Simulation summary

| crystal | space group | system | functional | result |
|---|---|---|---|---|
| Ag₂Al₂Te₃S | C2 | - | r²SCAN+rVV10 | minimum Al–S interatomic distance 2.28 Å; minimum Ag–S interatomic distance 2.55 Å; minimum Al–Te interatomic distance 2.61 Å |
| black phosphorus (P) | - | - | r²SCAN+rVV10 | orbital-resolved DOS at E_F for P 3p (eV⁻¹ per P atom) 0.003 |
| K₂AuTaSe₄ | Fddd | - | r²SCAN+rVV10 | main component V_zz of the EFG tensor at K 0.48 ×10²¹ V/m²; η_Q(K) 0.28; abs(C_Q) for K 0.706 MHz; max. NQR freq. (K) 0.358 MHz; main component V_zz of the EFG tensor at Ta 4.34 ×10²¹ V/m²; η_Q(Ta) 0.59 |
| SnSbBS₄(100) | P2₁ | half a layer of S termination above B, from the bulk band edges | r²SCAN+rVV10 | surface ionization potential 5.85 eV |